- ZnBeTe2 in P-4m2: HSE cell volume 102.2 Å³, number of formula units Z 1
- Rb3BP2 in Immm: r2SCAN+rVV10 cell volume (Z = 2) 387.2 Å³
- ordered Sn0.5Ge0.5O2 in Cmmm: DFT-LDA cell volume 126.5 Å³, number of atoms in the cell 12
- zincblende magnesium telluride: SOGGA11 cell volume (8 atoms) 288.9 Å³
- TiNbS3Se in P3m1: optB88-vdW cell volume 245.8 Å³, number of formula units Z 2
- Dy6Ni2Sn in Immm: r²SCAN cell volume 905.0 Å³, number of formula units Z 4
- Tl2Ag3ScSe4 in P4_2/nnm: r2SCAN+rVV10 cell volume (Z = 2) 504.2 Å³
- Pb4As in I4/mmm: SevenNet-0 (machine-learned potential) cell volume (10 atoms) 299.1 Å³
- InAl4As2Sb3 in Cm: PET-MAD-S 1.6 (machine-learned potential) cell volume 555.3 Å³, number of formula units Z 2
- LaMgNi8B2 in P6/mmm: r²SCAN cell volume 144.8 Å³, number of atoms in the cell 12, volume per atom 12.07 Å³
- Ga2Al3P3Sb2 in Imm2: GGA-PBEsol cell volume 468.2 Å³, number of formula units Z 2
- FeHf2ZrN5 in Cm: r²SCAN cell volume 1494 Å³, number of atoms in the cell 126
- BaZn5 in Cmcm: r²SCAN cell volume (Z = 4) 471.4 Å³
- LiLaPd6B in P42/mmc: r²SCAN cell volume 282.2 Å³, number of atoms in the cell 18
- Ta2Mo2C3 in R-3m: r²SCAN cell volume (hexagonal axes, 21 atoms) 247.8 Å³
- C14 Laves phase TiFe2: DFT-LDA cell volume 137.6 Å³, number of formula units Z 4
- BaAg3Sb2 in C2/m: r²SCAN cell volume 313.7 Å³, number of formula units Z 2
- ordered CdSnP1.5Sb0.5 in C2: PET-OMat-S (machine-learned potential) cell volume (16 atoms) 455.9 Å³
- MoFeIrGe in F-43m: r²SCAN (remark: not the ground state) cell volume (16 atoms) 222.1 Å³
- W2Al5 in P4/mbm: r²SCAN cell volume (Z = 2) 227.0 Å³
- stannite Cu2CdSnTe4: PET-MAD-S 1.6 (machine-learned potential) cell volume 485.4 Å³, number of atoms in the cell 16
- alpha-NiS in P63/mmc: r²SCAN cell volume (4 atoms) 52.67 Å³
- NaCaReO5 in P4/nmm: r²SCAN cell volume 254.9 Å³, number of atoms in the cell 16
- Mg2InBi in Pmmn: r2SCAN+D4+SOC cell volume 199.0 Å³, number of atoms in the cell 8